| Formula | Symmetry | Method | Width of the hyperbolic region [eV] | Average interband ε₂ between 800 and 2500 nm |
|---|---|---|---|---|
| Mg-Pd-Sn compound Mg2PdSn | P63/mmc, no. 194 | DFT-r2SCAN | 0.21 | 18 |